tetragonal CdCu2SiS4 (space group I-42m); GGA-PBEsol; unit cell volume (16 atoms) 298.3 Å³
monoclinic ordered Ba0.5Ca0.5H2 (space group P21/m); r2SCAN meta-GGA; unit cell volume 181.0 Å³; number of atoms in the cell 12
zinc-blende CdTe (space group F-43m); GGA-PBEsol; unit cell volume 274.9 Å³; number of formula units Z 4
rhombohedral OsAlPb2O6 (space group R-3); r2SCAN meta-GGA; unit cell volume (hexagonal axes) 353.7 Å³; number of atoms in the cell 30
InNi2Sb (space group P-6m2); SevenNet-0 (machine-learned potential); unit cell volume 69.61 Å³; number of atoms in the cell 4
monoclinic Bi2ScSbSe6 (space group Cm); rVV10; unit cell volume (20 atoms) 566.4 Å³
rhombohedral Ga2In3As4Sb (space group R3m); HSE06 hybrid DFT; unit cell volume (hexagonal axes) 825.2 Å³; number of formula units Z 3
orthorhombic Pt2Cu2Ag3 (space group Fmmm); GGA-PBEsol; unit cell volume (Z = 4) 408.4 Å³; volume per atom 14.59 Å³
rhombohedral Au2Pt3 (space group R-3m); GGA-PBEsol; unit cell volume (hexagonal axes, Z = 3) 236.4 Å³; volume per atom 15.76 Å³
orthorhombic AlCsSeTe (space group Fmmm); GGA-PBEsol; unit cell volume (Z = 8) 1050 Å³
orthorhombic Sn2InCuPt2Ti3 (space group Imm2); r2SCAN meta-GGA; unit cell volume (18 atoms) 346.7 Å³
rhombohedral CdMgSSe (space group R3m); GGA-PBEsol; unit cell volume (hexagonal axes) 303.6 Å³; number of atoms in the cell 12